r²SCAN run on Ta2S (tantalum sulfide) (space group Pbcm), 600 K (remark: metallic, and in good metals electrons carry most of the heat; the lattice part leaves out scattering by electrons, so may be too high) finished: κ_L along a = 4.0 W/(m·K), κ_L,b = 5.8 W/(m·K), phonon thermal conductivity parallel to c = 2.1 W/(m·K)
r2SCAN+rVV10 run on BiOS2Y (space group P4/nmm), 300 K finished: κ_L along a = 6.2 W/(m·K), κ_L,b = 6.2 W/(m·K), phonon thermal conductivity parallel to c = 1.6 W/(m·K)
r²SCAN run on Sr3Si2B6O16 (space group P-1), at 600 K finished: phononic part of the thermal conductivity = 2.8 W/(m·K), isotopically pure lattice thermal conductivity = 2.8 W/(m·K), lattice thermal conductivity at a grain size of 100 nm = 2.4 W/(m·K), phonon thermal diffusivity = 0.87 mm²/s, volumetric specific heat at constant volume = 3.23 MJ/(m³ K), anharmonic phonon line width in % of frequency (heat-capacity-weighted average) = 2.8
r²SCAN run on Sr2PrSbO6 (space group P21/c), at 300 K finished: κ_L along a = 2.4 W/(m·K), κ_L,b = 2.4 W/(m·K), phonon thermal conductivity parallel to c = 2.3 W/(m·K)
r²SCAN run on strontium germanate (SrGeO3) (space group C2/c), 300 K finished: κ_L along a = 1.9 W/(m·K), κ_L,b = 1.6 W/(m·K), phonon thermal conductivity parallel to c = 2.6 W/(m·K)
r²SCAN run on Y3ScO6 (space group Cmc21), at 300 K finished: κ_L along a = 4.2 W/(m·K), κ_L,b = 4.3 W/(m·K), phonon thermal conductivity parallel to c = 5.6 W/(m·K)
r²SCAN run on barium magnesium fluoride (BaMgF4) (space group Cmc2_1), 300 K finished: phononic part of the thermal conductivity = 1.6 W/(m·K), isotopically pure lattice thermal conductivity = 1.7 W/(m·K), lattice thermal conductivity at a grain size of 100 nm = 1.3 W/(m·K), phonon thermal diffusivity = 0.66 mm²/s, volumetric specific heat at constant volume = 2.48 MJ/(m³ K), anharmonic phonon line width in % of frequency (heat-capacity-weighted average) = 6.1
r2SCAN+rVV10 run on SrCa2Bi2 intermetallic (space group P-3m1), 300 K finished: phononic part of the thermal conductivity = 2.6 W/(m·K), isotopically pure lattice thermal conductivity = 2.6 W/(m·K), lattice thermal conductivity at a grain size of 100 nm = 1.6 W/(m·K), phonon thermal diffusivity = 2.4 mm²/s, volumetric specific heat at constant volume = 1.07 MJ/(m³ K), anharmonic phonon line width in % of frequency (heat-capacity-weighted average) = 1.7
r2SCAN+rVV10 run on Ba4Te3Se (space group Pmmm), at 600 K finished: κ_L along a = 2.0 W/(m·K), κ_L,b = 2.1 W/(m·K), phonon thermal conductivity parallel to c = 2.0 W/(m·K)
r²SCAN run on BCsO8P2Zn (space group P-1), 300 K finished: phonon thermal conductivity parallel to c = 1.1 W/(m·K)
r2SCAN+rVV10 run on AsGa3Se3 (space group Cm), 600 K finished: κ_L along a = 2.9 W/(m·K), κ_L,b = 5.2 W/(m·K), phonon thermal conductivity parallel to c = 2.7 W/(m·K)
r²SCAN run on Li2Si2O5 (space group Pbcn), at 600 K finished: phononic part of the thermal conductivity = 4.1 W/(m·K), isotopically pure lattice thermal conductivity = 4.1 W/(m·K), lattice thermal conductivity at a grain size of 100 nm = 3.3 W/(m·K), phonon thermal diffusivity = 1.3 mm²/s, volumetric specific heat at constant volume = 3.23 MJ/(m³ K), anharmonic phonon line width in % of frequency (heat-capacity-weighted average) = 4.0
r²SCAN run on BaGa2B2O7 (space group Cmcm), at 600 K finished: κ_L along a = 1.8 W/(m·K), κ_L,b = 2.1 W/(m·K), phonon thermal conductivity parallel to c = 2.4 W/(m·K)
r²SCAN run on GdCuO2 (gadolinium copper oxide) (space group P6_3/mmc), 600 K finished: κ_L along a = 6.7 W/(m·K), κ_L,b = 6.7 W/(m·K), phonon thermal conductivity parallel to c = 7.8 W/(m·K)
r²SCAN run on zinc sulphide (ZnS) (space group P3m1), 300 K finished: phononic part of the thermal conductivity = 30 W/(m·K), isotopically pure lattice thermal conductivity = 33 W/(m·K), lattice thermal conductivity at a grain size of 100 nm = 9.1 W/(m·K), phonon thermal diffusivity = 16 mm²/s, volumetric specific heat at constant volume = 1.91 MJ/(m³ K), anharmonic phonon line width in % of frequency (heat-capacity-weighted average) = 1.8; vs lab value: ZnS (F-43m): thermal conductivity 27 W/(m K) (m-ZnS grade)
r2SCAN+rVV10 run on BaAgScSe3 (barium silver scandium selenide) (space group P2_1/m), 300 K finished: phononic part of the thermal conductivity = 1.4 W/(m·K), isotopically pure lattice thermal conductivity = 1.4 W/(m·K), lattice thermal conductivity at a grain size of 100 nm = 1.0 W/(m·K), phonon thermal diffusivity = 0.92 mm²/s, volumetric specific heat at constant volume = 1.56 MJ/(m³ K), anharmonic phonon line width in % of frequency (heat-capacity-weighted average) = 3.3